DFT results

r2SCAN+rVV10 shifted to the HSE06 gap predicts that CuFrS [Cmcm] has a calculated onset above band gap of 0.00 eV, an onset of direct absorption at 10 per μm of 2.93 eV, a direct absorption at 589 nm of 0.00 per μm and an efficiency of an ideal solar cell 0.5 μm thick by direct absorption of 10.6 %.
r2SCAN+rVV10 predicts that SiSeS [Cmmm] has a highest phonon frequency of 606 cm-1, a highest longitudinal phonon frequency at gamma of 606 cm-1, a mean phonon frequency of 263 cm-1, a Debye temperature of the mean phonon frequency of 504 K, a widest phonon gap of 50 cm-1 and a zero point energy of 48.9 meV/atom.